Calculated properties

Calculations on RhPtGe2 (Pmn21) with r2SCAN yield a resistivity–mean free path product along the worst axis of 53.7 ×10⁻¹⁶ Ω m².
Calculations on MgGa4Al4 (I4/mmm) with r2SCAN yield a resistivity–mean free path product along the worst axis of 7.68 ×10⁻¹⁶ Ω m².
With r2SCAN, we obtain for Sc5NbCo6 (Immm) a resistivity–mean free path product along the worst axis of 23.6 ×10⁻¹⁶ Ω m² and a charge-current spin polarization Pj of 39 %.
With r2SCAN, we obtain for NiRhZn (P-3m1) a resistivity–mean free path product along the worst axis of 18.1 ×10⁻¹⁶ Ω m² and a charge-current spin polarization Pj of 72 %.